Computed values

1. CaSe2 (space group I4/mmm): PBE volume of the unit cell (6 atoms) 172.6 Å³
2. CsPbBr2Cl (space group P4/mmm): PET-MAD-S 1.6 (machine-learned potential) unit-cell volume (Z = 1) 200.3 Å³
3. fcc Ca (space group Fm-3m): PET-MAD-S 1.6 (machine-learned potential) cell volume V (4 atoms) 172.5 Å³
4. alpha-GaPO4 (space group P3121): SevenNet-0+D3(BJ) (machine-learned potential) conventional cell volume (Z = 3) 233.1 Å³
5. PdNi3Ge2Si2 (space group Pm): PET-OMat-S (machine-learned potential) volume of the conventional unit cell 109.1 Å³, number of atoms in the cell 8
6. Ba2RuNbO6 (space group P4/mmm): SevenNet-l3i5 (machine-learned potential) unit cell volume 138.8 Å³, number of atoms in the cell 10
7. Ba3Ag3Sb2As (space group R32): r²SCAN unit cell volume (hexagonal axes) 830.0 Å³, number of atoms in the cell 27
8. La2Cl3I3 (space group P-6): PBEsol cell volume 246.4 Å³, number of formula units Z 1
9. In2CuGa3O6 (space group C2/m): r²SCAN cell volume (Z = 2) 291.1 Å³
10. Mg3Zn5O8 (space group Pm): rigid-ion Morse (force field) unit cell volume 188.6 Å³, number of formula units Z 1, volume per atom 11.79 Å³
11. Cu2TlSe2 (space group I4/mmm): LDA unit-cell volume 193.4 Å³, number of formula units Z 2, volume per atom 19.34 Å³
12. RbLuO2 (space group R-3m): PBE cell volume (hexagonal axes) 200.5 Å³, number of formula units Z 3
13. CdHg4S5 (space group I-4m2): Stillinger-Weber (force field) conventional cell volume 501.4 Å³, number of formula units Z 2
14. CaMnSi2O6 (space group R-3): HSE06 unit cell volume (hexagonal axes, 30 atoms) 384.0 Å³
15. fluorite-type PtGa2: MACE-MPA-0 (machine-learned potential) volume of the conventional unit cell 216.9 Å³, number of atoms in the cell 12, volume per atom 18.07 Å³
16. CaNi4Al2 (space group P42/mnm): PBE unit cell volume (Z = 2) 202.6 Å³
17. Na4TeO5 (space group I4): HSE06 unit cell volume 258.8 Å³, number of atoms in the cell 20
18. BaZrO3 (space group P6_3/mmc): r²SCAN unit cell volume (30 atoms) 463.8 Å³
19. MgWO4 (space group P2_1/c): r²SCAN unit cell volume 645.6 Å³, number of formula units Z 4
20. Mg2IrSi (space group P6_3/mmc): r²SCAN unit cell volume 132.8 Å³, number of formula units Z 2, volume per atom 16.60 Å³
21. Sb3O4I (space group P4/mmm): PBEsol unit-cell volume 138.4 Å³, number of formula units Z 1
22. La2OS2 (space group P4/nmm): r²SCAN+D3(BJ) volume of the conventional unit cell (Z = 2) 239.5 Å³, volume per atom 23.95 Å³
23. Mg4SSe3 (space group Amm2): HSE06 conventional cell volume 406.6 Å³, number of formula units Z 2
24. GaAlN2 (space group R3m): LDA volume of the unit cell (hexagonal axes) 137.0 Å³, number of formula units Z 3
25. Na3Bi2PS6 (space group P-3m1): MACE-MPA-0 (machine-learned potential) unit-cell volume (12 atoms) 272.5 Å³, volume per atom 22.71 Å³
26. stannite Cu2CdGeSe4 (space group I-42m): OFR2 unit cell volume (16 atoms) 363.5 Å³
27. Ga5AlP4Sb2 (space group Cm): PBEsol unit cell volume (24 atoms) 548.5 Å³
28. Mn5V3 (space group Cmmm): r²SCAN (remark: doubtful) unit cell volume 224.3 Å³, number of formula units Z 2
29. MnBSi (space group P2_1/m): PET-OMat-S (machine-learned potential) unit cell volume (6 atoms) 59.74 Å³
30. YSc3C2Te2 (space group P3m1): r²SCAN cell volume 154.5 Å³, number of formula units Z 1
31. La3CoAl2O9 (space group P4/mmm): PBEsol volume of the unit cell 161.0 Å³, number of formula units Z 1
32. ScVC2 (space group R-3m): r²SCAN conventional cell volume (hexagonal axes, Z = 3) 125.3 Å³